Simulation summary

With SevenNet-l3i5 (machine-learned potential), we obtain for Hf₂Ti₂CN₃ (No. 166) a cell volume (hexagonal axes) of 261.6 Å³ and a number of atoms in the cell of 24.
With r²SCAN+rVV10, we obtain for ZnAl₂GeN₄ (No. 31) a cell volume (16 atoms) of 173.1 Å³ and a volume per atom of 10.82 Å³.
Calculations on InZrN₂ (No. 123) with r²SCAN+rVV10 yield a unit-cell volume (4 atoms) of 50.34 Å³.
Calculations on SrFeRuO₆ (No. 149) with DFT (PBEsol) (remark: doubtful) yield a cell volume V of 115.5 Å³ and a number of formula units Z of 1.
Calculations on Pt3Pd6Tl2Cd (C2/m) with r2SCAN meta-GGA yield a cell volume (24 atoms) of 393.8 Å³ and a volume per atom of 16.41 Å³.
With r2SCAN meta-GGA, we obtain for NdBe₂BN₃H (No. 190) a unit cell volume of 156.3 Å³ and a number of formula units Z of 2.
With DFT (PBE), we obtain for rock-salt yttrium antimonide (No. 225) a unit cell volume of 240.4 Å³ and a number of atoms in the cell of 8.
With r2SCAN meta-GGA, we obtain for ZrNb3CrN5 (Imm2) a unit cell volume (20 atoms) of 214.0 Å³ and a volume per atom of 10.70 Å³.
With PET-OMat-S (machine-learned potential), we obtain for HfSi₃O₈ (No. 12) a unit-cell volume of 218.4 Å³, a number of formula units Z of 2 and a volume per atom of 9.102 Å³.
With MACE-MPA-0 (machine-learned potential), we obtain for Ba₃ZrTi₂O₉ (No. 25) a cell volume of 212.7 Å³ and a number of formula units Z of 1.
With r2SCAN meta-GGA, we obtain for ordered Ba₀.₈Sr₀.₂H₂ (No. 166) a unit cell volume (hexagonal axes, 45 atoms) of 912.1 Å³.
Calculations on indium tungstate (No. 13) with r2SCAN meta-GGA yield a volume of the unit cell (34 atoms) of 421.9 Å³.
Calculations on Hf₄C₂AsTe (No. 187) with r2SCAN meta-GGA yield a cell volume (8 atoms) of 133.2 Å³.
Calculations on Na4Si23 (Pm-3n) with r2SCAN meta-GGA yield a volume of the conventional unit cell (Z = 2) of 1061 Å³.
With Stillinger-Weber (force field), we obtain for Cd₃Hg₃Se₂S₄ (No. 8) a unit cell volume (24 atoms) of 621.7 Å³.
With r2SCAN meta-GGA, we obtain for Mn3Fe3SbP2 (P-6) a unit cell volume of 114.7 Å³ and a number of atoms in the cell of 9.